First-principles data

Q: What does DFT-r2SCAN give for BS4Th5 [I4/m, tetragonal]?
A: The unit-cell volume (Z = 2) is 467.8 Å³.

Task: estimate the DFT-HSE06 result for CN3TiV3 [Pm-3m, cubic].
Answer: unit-cell volume 69.58 Å³, number of atoms in the cell 8 and volume per atom 8.697 Å³

Task: estimate the DFT-PBEsol result for monoclinic BaBiO3 [C2/m, monoclinic].
Answer: unit-cell volume 327.7 Å³ and number of atoms in the cell 20

Q: What does PET-OMat-S (machine-learned potential) give for Fe2MnSi [Fm-3m, cubic]?
A: The unit-cell volume (Z = 4) is 173.7 Å³.

Q: What does DFT-PBEsol give for Sn5Si2C3 [Cm]?
A: The unit-cell volume is 386.6 Å³ and the number of atoms in the cell is 20.

Q: What does HSE06+D3(BJ) give for ScHI2 [R3m]?
A: The unit-cell volume (hexagonal axes, 12 atoms) is 265.8 Å³.

Q: What does DFT-PBEsol give for BaO3Sb [C2/m, monoclinic]?
A: The unit-cell volume is 301.2 Å³ and the number of formula units Z is 4.

Task: estimate the rigid-ion Morse (force field) result for O8Si2SnZr [Pm, monoclinic].
Answer: unit-cell volume 124.4 Å³, number of formula units Z 1 and volume per atom 10.37 Å³

Task: estimate the DFT-PBE result for rock-salt GeTe.
Answer: unit-cell volume (Z = 4) 217.5 Å³

Task: estimate the PET-OMAD-S (machine-learned potential) result for GeLi2Se3 [Imm2, orthorhombic].
Answer: unit-cell volume 277.1 Å³ and number of formula units Z 2

Q: What does MACE-MPA-0 (machine-learned potential) give for B2K3Nb3O12 [P-62m, hexagonal]?
A: The unit-cell volume (Z = 1) is 274.9 Å³.

Task: estimate the DFT-r2SCAN result for AuBiCuSn [P3m1, trigonal].
Answer: unit-cell volume 88.95 Å³ and number of formula units Z 1

Q: What does DFT-PBEsol give for Ni2SbTi [Fm-3m, cubic]?
A: The unit-cell volume is 221.2 Å³ and the number of atoms in the cell is 16.

Q: What does r2SCAN+D3(BJ) give for ordered InTe0.25Se0.25S0.5 [Pm, monoclinic]?
A: The unit-cell volume is 237.1 Å³ and the number of atoms in the cell is 8.

Task: estimate the DFT-r2SCAN result for GdLiO2 [Pnma, orthorhombic].
Answer: unit-cell volume 206.7 Å³ and number of atoms in the cell 16

Q: What does DFT-r2SCAN give for jalpaite (Ag3CuS2)?
A: The unit-cell volume is 879.8 Å³ and the number of atoms in the cell is 48.

Q: What does PET-OMat-S (machine-learned potential) give for CNb3Pb [Cmcm, orthorhombic]?
A: The unit-cell volume is 346.6 Å³ and the number of atoms in the cell is 20.

Q: What does DFT-PBE give for Ga2NP [P-4m2]?
A: The unit-cell volume (8 atoms) is 126.9 Å³ and the volume per atom is 15.86 Å³.

Q: What does SevenNet-l3i5 (machine-learned potential) give for ZrTa2Nb3N6 [Pm]?
A: The unit-cell volume (12 atoms) is 132.6 Å³ and the volume per atom is 11.05 Å³.

Q: What does mBEEF give for NbSiTi [Ima2, orthorhombic]?
A: The unit-cell volume is 186.9 Å³, the number of atoms in the cell is 12 and the volume per atom is 15.58 Å³.

Task: estimate the DFT-PBE result for Mn [Fm-3m, cubic].
Answer: unit-cell volume 42.97 Å³ and number of atoms in the cell 4

Q: What does DFT-PBEsol give for Pb2STe [R-3m]?
A: The unit-cell volume (hexagonal axes) is 351.7 Å³ and the number of formula units Z is 3.

Task: estimate the SevenNet-l3i5 (machine-learned potential) result for tetragonal Fe2B [I4/mcm].
Answer: unit-cell volume 108.3 Å³ and number of atoms in the cell 12

Task: estimate the DFT-PBE result for double perovskite Ba2MgWO6 [Fm-3m].
Answer: unit-cell volume 546.4 Å³ and number of formula units Z 4

Task: estimate the DFT-PBEsol result for 2H-Si0.5Ge0.5.
Answer: unit-cell volume 84.84 Å³ and number of atoms in the cell 4

Task: estimate the DFT-r2SCAN result for CaGa4Mn6Sn2 [Amm2, orthorhombic].
Answer: unit-cell volume (Z = 2) 446.7 Å³

Q: What does DFT-r2SCAN give for CsCu2I3 [Cmcm, orthorhombic]?
A: The unit-cell volume is 857.8 Å³, the number of atoms in the cell is 24 and the volume per atom is 35.74 Å³.

Task: estimate the DFT-r2SCAN result for CeAu2In [Fm-3m].
Answer: unit-cell volume (Z = 4) 360.8 Å³

Q: What does PET-OMat-S (machine-learned potential) give for ordered MnGa0.5Al0.5 [Pmmm, orthorhombic]?
A: The unit-cell volume is 53.12 Å³, the number of atoms in the cell is 4 and the volume per atom is 13.28 Å³.

Q: What does DFT-r2SCAN give for BaN9Y2Zr6 [C2/m, monoclinic]?
A: The unit-cell volume is 481.3 Å³ and the number of atoms in the cell is 36.

Task: estimate the PET-MAD-S 1.6 (machine-learned potential) result for Hg2SnTe5Zn2 [R3m, rhombohedral].
Answer: unit-cell volume (hexagonal axes) 1026 Å³ and number of formula units Z 3

Q: What does DFT-r2SCAN give for AlPt6Ta [P4/mmm, tetragonal]?
A: The unit-cell volume (8 atoms) is 121.7 Å³.